| crystal | symmetry | theory | remark | ΔH_f [eV/atom] |
|---|---|---|---|---|
| zinc metagermanate ilmenite | - | optB86b-vdW | - | -1.71 |
| CrB-type LaGa | Cmcm | DFT-r2SCAN | - | -0.69 |
| IrGe4 | P3121 | DFT (LDA) | doubtful: it includes the strain energy of another functional's geometry | -0.18 |
| Y3PBi2 | P-3m1 | MS0 | doubtful: it includes the strain energy of another functional's geometry | -1.24 |